First-principles data

hybrid DFT (HSE06) run on Be2BPN4 (I-42m, no. 121) finished: volume of the unit cell = 113.6 Å³, number of formula units Z = 2, volume per atom = 7.100 Å³
DFT (r2SCAN) run on SnCo4Hf8Sb3 (Cm, no. 8) finished: volume of the unit cell (32 atoms) = 617.3 Å³
DFT (r2SCAN) run on NaLaSSe (R3m) finished: volume of the unit cell (hexagonal axes) = 324.6 Å³, number of atoms in the cell = 12, volume per atom = 27.05 Å³
PET-OMAD-S (machine-learned potential) run on Zn2Sn2SeTe3 (I4/mmm, no. 139) finished: volume of the unit cell = 411.4 Å³, number of formula units Z = 2, volume per atom = 25.71 Å³
rev-vdW-DF2 run on Al6Pt4RhCo (I4/mmm, no. 139) finished: volume of the unit cell (24 atoms) = 336.2 Å³, volume per atom = 14.01 Å³
rigid-ion Morse (force field) run on ZrTiO4 (C2/m) finished: volume of the unit cell (24 atoms) = 308.1 Å³
DFT (r2SCAN) run on Zr2N (I41/amd) finished: volume of the unit cell (12 atoms) = 197.0 Å³, volume per atom = 16.42 Å³
DFT (r2SCAN) run on PdFe4P (P-3m1, no. 164) finished: volume of the unit cell = 73.44 Å³, number of atoms in the cell = 6
hybrid DFT (HSE06) run on Bi2RaO6 (P-31m, no. 162) finished: volume of the unit cell = 161.8 Å³, number of atoms in the cell = 9, volume per atom = 17.98 Å³
PET-MAD-S 1.6 (machine-learned potential) run on LiKF2 (C2/m, no. 12) finished: volume of the unit cell = 341.5 Å³, number of formula units Z = 6
DFT-PBEsol run on manganese telluride (MnTe) (Fm-3m, no. 225) (remark: not the ground state) finished: volume of the unit cell = 173.6 Å³, number of atoms in the cell = 8, volume per atom = 21.69 Å³
SevenNet-0 (machine-learned potential) run on Pt5Zr (Cmmm, no. 65) finished: volume of the unit cell (12 atoms) = 197.2 Å³
r2SCANh run on Be16Ge8Si8BiP31 (P1) finished: volume of the unit cell (Z = 1) = 1105 Å³
SevenNet-0 (machine-learned potential) run on NaClF6 (R-3m) finished: volume of the unit cell (hexagonal axes, Z = 3) = 366.8 Å³
DFT (r2SCAN) run on Zn9Cu6Pt3P2 (Amm2, no. 38) finished: volume of the unit cell (40 atoms) = 558.4 Å³
DFT (r2SCAN) run on YPt8 (I4/mmm) finished: volume of the unit cell = 290.5 Å³, number of formula units Z = 2